Computed values

Q: What does revTPSS give for InRu4Sc3 (Im-3m, no. 229)?
A: The net magnetic moment is 0.0 μB/atom.

Task: estimate the DFT-HSE06 result for MoGd2O6 (I-42m, no. 121) (P = 16 GPa).
Answer: net magnetic moment 1.6 μB/atom

Task: estimate the DFT-r2SCAN result for MgCu4O5 (I4/m, no. 87).
Answer: net magnetic moment 0.0 μB/atom

Q: What does DFT-r2SCAN give for V5Ga4 (P63/mcm)?
A: The net magnetic moment is 0.0 μB/atom.

Q: What does DFT-r2SCAN give for Ni2HTeO6 (P1, no. 1)?
A: The net magnetic moment is 0.0 μB/atom.

Task: estimate the PBEsol+U result for spinel PbFe2O4 (remark: not the ground state).
Answer: net magnetic moment 1.4 μB/atom

Task: estimate the r²SCANh result for SnZn24Mg11O36 (Fmm2, no. 42).
Answer: net magnetic moment 0.0 μB/atom

Q: What does DFT-r2SCAN give for CaAg2RuF8 (P2/m)?
A: The net magnetic moment is 0.0 μB/atom.